First-principles data

With r²SCAN, we obtain for AgZnGaTe3 [Cm] a shear modulus of 20 GPa and a Young's modulus of 52 GPa.
With r²SCAN, we obtain for Pr2Mn2O3Se2 [I4/mmm] a bulk over shear modulus of 1.90, a longitudinal sound speed of 4.82 km/s, a transverse sound speed of 2.68 km/s, a mean sound speed of 2.98 km/s, a Debye temperature of 340 K and a minimum lattice thermal conductivity of 0.83 W/(m K).
Calculations on PdRhTeO6 [P-31c] with r²SCAN yield a log moment slope with log volume of 2.46 and a hydrostatic bulk modulus of 144 GPa.
With r²SCAN, we obtain for AgI3O8 [I-4] an energy of formation of -0.27 eV/atom.
Calculations on K5AuO2Se [P4/mmm] (in the unit cell of K5AuO2Te) with HSE06 yield a calculated smallest direct gap of 2.719 eV.
Calculations on Ni2CuAgC8N8 [Amm2] with LDA (remark: doubtful: the run may have ended in a false, metastable or unconverged electronic or spin state) yield a largest spin moment on one atom of 0.000 μB.
With r²SCAN, we obtain for amorphous In2O3-SiO2-Ga2O3 (39.8 mol% In2O3 and 16.4 mol% Ga2O3, balance SiO2) (remark: a learned potential made the glass) a static dielectric constant of 10.939.
With r2SCAN+rVV10, we obtain for F-43m GaAs(100) on P-4m2 AlInP2(001) [zincblende (100)], fit 4 (remark: not checked against measurements) a valence offset (film less substrate) of 0.62 eV and a conduction offset (film less substrate) of -0.26 eV. When the interface of GaAs with In0.5Al0.5P is measured, the valence band offset is 0.62 eV (GaAs's edge is the higher) and the conduction band offset is 0.31 eV (In0.5Al0.5P's edge is the higher).
Calculations on LaIr2P [Cmcm] with r²SCAN yield an elastic constant (C11) of 252 GPa, an elastic constant (C12) of 113 GPa, an elastic constant (C13) of 146 GPa, an elastic constant (C22) of 310 GPa, an elastic constant (C23) of 139 GPa and an elastic constant (C33) of 268 GPa.
With r²SCAN, we obtain for Zr2CuAu [P4mm] a mean Bader charge (Cu) of -0.55 e and a mean Bader charge (Au) of -1.22 e.
With r2SCAN+rVV10, we obtain for VSI [P21/m] a site moments (V) of 1.81 μB, a site moments (S) of -0.11 μB and a site moments (I) of -0.05 μB.
Calculations on Mg2RuSi2 [C2/m] with r²SCAN yield a field gradient Vzz (Ru) of -4.22 ×10²¹ V/m², a field gradient's asymmetry (Ru) of 0.91, a quadrupole coupling size (Ru) of 46.9 MHz and a highest NQR line (Ru) of 12.6 MHz.
With r2SCAN+rVV10, we obtain for Cs3BaPb2Br9 [P-3m1] a volume of 43.5 Å³/atom.
Calculations on InTiPt6 [P4/mmm] with r²SCAN yield a density of 17.68 g/cm³, a mean distance to the nearest neighbour of 2.757 Å, a lattice constant a of 3.970 Å, a lattice constant c of 7.945 Å and a mean distance from the In site to its 12 nearest neighbours of 2.854 Å.
With r2SCAN+rVV10, we obtain for cubic TmMg (100) deposited on hexagonal Mg (0001) a work of separation of 1.66 J/m², a shortest distance across of 3.10 Å and a contact potential of -0.740 eV.
Calculations on C14H20CoN8O8 [P-1] with r2SCAN+rVV10 yield an electron mass (at 17° from the normal to the ac plane) of 9.1 m_e and an electron mass (at 18° from [101]) of 39 m_e.